Computed values

| crystal | symmetry | theory | result | experimental value |
|---|---|---|---|---|
| InTiNbO6 | P-31c, no. 163 | r²SCAN shifted to the HSE06 gap | index of refraction at 589 nm for light polarized perpendicular to the c-axis 2.36; RI at 589 nm (along c) 2.18 | - |
| K2Bi2SnS6 | C2/m, no. 12 | r²SCAN+rVV10 shifted to the HSE06 gap | n(589 nm, E ⊥ ab) 2.58; refractive index nb at 589 nm 2.97; RI at 589 nm (along a) 3.00 | - |
| Ba2PdF6 | Cmce | r²SCAN shifted to the HSE06 gap | RI at 589 nm (along a) 1.59; refractive index nb at 589 nm 1.56; RI at 589 nm (along c) 1.56 | - |
| 6H-cadmium iodide | P3m1, no. 156 | r²SCAN shifted to the HSE06 gap + spin-orbit coupling | index of refraction at 589 nm for light polarized perpendicular to the c-axis 2.36; RI at 589 nm (along c) 2.33 | CdI2 (phase not stated): refractive index = 2.7 (at 600 nm) |
| rubidium hexahydroxostannate | R-3, no. 148 | r²SCAN shifted to the HSE06 gap | index of refraction at 589 nm for light polarized perpendicular to the c-axis 1.61; RI at 589 nm (along c) 1.62 | - |
| Li2NpBr6 | P-31c | r²SCAN+rVV10 shifted to the HSE06 gap | index of refraction at 589 nm for light polarized perpendicular to the c-axis 1.97; RI at 589 nm (along c) 1.92 | - |
| LuGaO3 | P6_3/mmc, no. 194 | r²SCAN shifted to the HSE06 gap | index of refraction at 589 nm for light polarized perpendicular to the c-axis 1.97; RI at 589 nm (along c) 1.94 | - |
| strontium bromide iodide | C2/m, no. 12 | r²SCAN+rVV10 shifted to the HSE06 gap | refractive index at 589 nm nearly normal to the bc plane 1.83; n(589 nm) at 3° from c 1.86; refractive index nb at 589 nm 1.86 | - |
| Rb3SmHo2Te6 | C2/m, no. 12 | r²SCAN+rVV10 shifted to the HSE06 gap | n(589 nm, E ⊥ ab) 2.57; refractive index nb at 589 nm 2.85; RI at 589 nm (along a) 2.85 | - |
| FeV4O12 | P1, no. 1 | r²SCAN+U shifted to the HSE06 gap | n (λ = 589 nm, E at 14° to a) 2.13; real part of the refractive index at 589 nm with the electric field 42° off the b axis 2.20; n(589 nm) at 44° from c 2.36 | - |
| CaHg2CdF8 | I-4m2, no. 119 | r²SCAN shifted to the HSE06 gap | index of refraction at 589 nm for light polarized perpendicular to the c-axis 1.67; RI at 589 nm (along c) 1.66 | - |
| MgZn2IrO6 | R3, no. 146 | r²SCAN shifted to the HSE06 gap | index of refraction at 589 nm for light polarized perpendicular to the c-axis 4.12; RI at 589 nm (along c) 3.88 | - |
| tachyhydrite (CaMg2Cl6·12H2O) | - | r²SCAN+rVV10 shifted to the HSE06 gap | index of refraction at 589 nm for light polarized perpendicular to the c-axis 1.57; RI at 589 nm (along c) 1.55 | refractive index = 1.52 (tachyhydrite, at 589 nm, in the basal plane, 298 K), refractive index = 1.513 (tachydrite, at 589 nm, along c) |
| Cs2MoF7 | C2/c | r²SCAN+U shifted to the HSE06 gap | n (λ = 589 nm, E at 5° to a) 1.61; refractive index nb at 589 nm 1.62; RI at 589 nm (close to the ab-plane normal) 1.65 | - |
| TlCaVF6 | Imma | r²SCAN+U shifted to the HSE06 gap | RI at 589 nm (along a) 1.62; refractive index nb at 589 nm 1.57; RI at 589 nm (along c) 1.62 | - |
| AgPb2Cl5 | C2/c, no. 15 | r²SCAN shifted to the HSE06 gap + spin-orbit coupling | refractive index nb at 589 nm 2.23; n (λ = 589 nm, E at 36° to a) 2.27; n(589 nm) at 29° from c 2.31 | - |
| C3H11AlOSi | C2/c, no. 15 | r²SCAN+rVV10 shifted to the HSE06 gap | refractive index nb at 589 nm 1.56; refractive index at 589 nm nearly normal to the bc plane 1.56; n(589 nm) at 4° from c 1.58 | - |
| C13H15NO5S | P-1, no. 2 | r²SCAN+rVV10 shifted to the HSE06 gap | n(589 nm) at 18° from c 1.57; real part of the refractive index at 589 nm with the electric field 27° off the b axis 1.81; n (λ = 589 nm, E at 30° to a) 2.02 | - |
| Ba3Bi2 | R-3c, no. 167 | r²SCAN shifted to the HSE06 gap + spin-orbit coupling | index of refraction at 589 nm for light polarized perpendicular to the c-axis 3.17; RI at 589 nm (along c) 2.76 | - |
| NaVP2Se6 | C2 | r²SCAN+rVV10 shifted to the HSE06 gap | n(589 nm) at 11° from c 2.54; n (λ = 589 nm, E at 28° to a) 2.80; refractive index nb at 589 nm 3.11 | - |
| Li2CuNiF6 | P2_1/c, no. 14 | r²SCAN+U shifted to the HSE06 gap | n(589 nm) at 52° from c 1.47; refractive index nb at 589 nm 1.52; n (λ = 589 nm, E at 21° to a) 1.52 | - |
| LiAcCl4 | I4_1/a, no. 88 | r²SCAN+rVV10 shifted to the HSE06 gap | index of refraction at 589 nm for light polarized perpendicular to the c-axis 1.78; RI at 589 nm (along c) 1.80 | - |
| LuPSe4 | P-1 | r²SCAN+rVV10 shifted to the HSE06 gap | n(589 nm) at 24° from c 2.63; real part of the refractive index at 589 nm with the electric field 19° off the b axis 2.78; refractive index at 589 nm nearly normal to the bc plane 2.94 | - |
| RbYSe2 | P6_3/mmc, no. 194 | r²SCAN+rVV10 shifted to the HSE06 gap | index of refraction at 589 nm for light polarized perpendicular to the c-axis 2.41; RI at 589 nm (along c) 2.29 | - |